At the MACE-MPA-0 (machine-learned potential) level, rhombohedral Li$_2$TaNbS$_6$ (R3, No. 146) shows a volume of the unit cell (hexagonal axes) of 589.1 Å³, a number of formula units Z of 3 and a volume per atom of 19.64 Å³.
At the GGA-PBEsol level, tetragonal Mn$_3$NiF$_8$ (P-42m, No. 111) shows a volume of the unit cell (Z = 1) of 137.3 Å³.
At the r²SCAN+rVV10 level, triclinic Cu$_4$(SO$_4$)Se (P-1, No. 2) shows a volume of the unit cell (Z = 8) of 1005 Å³ and a volume per atom of 12.56 Å³.
At the MS1 level, TaNb3Rh12 (Im-3m) shows a volume of the unit cell (32 atoms) of 458.3 Å³ and a volume per atom of 14.32 Å³.
At the r²SCAN level, tetragonal Be$_4$HfN$_4$ (I4/m, No. 87) shows a volume of the unit cell (18 atoms) of 140.8 Å³.
At the r²SCAN+rVV10 level, 3R-TaS$_2$ (R3m, No. 160) shows a volume of the unit cell (hexagonal axes) of 176.3 Å³ and a number of atoms in the cell of 9.
According to GGA-PBEsol, monoclinic PdNi$_2$SnIn$_6$ (Pm, No. 6) has a volume of the unit cell (Z = 1) of 206.2 Å³.
At the r²SCAN level, Na2Tl2V2O7 (P-3) shows a volume of the unit cell (Z = 1) of 199.9 Å³.
According to r²SCAN+U, triclinic MnFe$_5$(PO$_4$)$_6$ (P1, No. 1) has a volume of the unit cell (36 atoms) of 427.3 Å³ and a volume per atom of 11.87 Å³.
At the GGA-PBE level, orthorhombic As$_2$O$_5$ shows a volume of the unit cell (Z = 4) of 359.2 Å³.
According to PET-OMat-S (machine-learned potential), orthorhombic RuCuBC (Amm2, No. 38) has a volume of the unit cell of 73.82 Å³ and a number of atoms in the cell of 8.
At the r²SCAN+rVV10 level, orthorhombic MgSeO$_4$ (Cmcm, No. 63) shows a volume of the unit cell of 284.6 Å³ and a number of formula units Z of 4.
At the GGA-PBEsol level, orthorhombic Ce$_4$Pt$_3$AuIn$_2$ (Amm2, No. 38) shows a volume of the unit cell of 452.8 Å³ and a number of atoms in the cell of 20.
According to r²SCAN+D3(BJ), orthorhombic RbPaF$_6$ (Cmme, No. 67) has a volume of the unit cell (Z = 4) of 611.1 Å³.
According to r²SCAN, monoclinic PbY$_2$Si$_2$S$_8$ (Cc, No. 9) has a volume of the unit cell of 1193 Å³ and a number of atoms in the cell of 52.
According to r²SCAN, cubic TiFe$_4$Ir (F-43m, No. 216) (remark: doubtful) has a volume of the unit cell (24 atoms) of 308.5 Å³ and a volume per atom of 12.85 Å³.
At the r²SCAN+D3(BJ) level, monoclinic Sr$_2$Ca$_2$Mg$_2$AsP$_3$ (Cm, No. 8) shows a volume of the unit cell of 493.8 Å³, a number of formula units Z of 2 and a volume per atom of 24.69 Å³.
At the MACE-MPA-0 (machine-learned potential) level, tetragonal Cs$_2$AsOF$_5$ (I4mm, No. 107) shows a volume of the unit cell (Z = 2) of 398.8 Å³ and a volume per atom of 22.15 Å³.
According to GGA-PBE, FeB-type HfSi has a volume of the unit cell of 137.3 Å³, a number of atoms in the cell of 8 and a volume per atom of 17.17 Å³.
According to PET-MAD-S 1.6+D3(BJ) (machine-learned potential), thorianite (ThO$_2$) has a volume of the unit cell of 174.5 Å³, a number of formula units Z of 4 and a volume per atom of 14.55 Å³.
At the r²SCAN level, trigonal MgIn$_2$C$_2$ (P-3m1, No. 164) shows a volume of the unit cell (Z = 1) of 76.30 Å³ and a volume per atom of 15.26 Å³.
At the SevenNet-0 (machine-learned potential) level, hexagonal LaInO$_3$ (P6$_3$/mmc, No. 194) shows a volume of the unit cell (10 atoms) of 160.7 Å³.
At the MACE-MPA-0 (machine-learned potential) level, Li2S (Pn-3m) shows a volume of the unit cell of 146.1 Å³ and a number of atoms in the cell of 6.
According to SevenNet-l3i5 (machine-learned potential), AgCu2Ge (Pm) has a volume of the unit cell (Z = 2) of 117.5 Å³.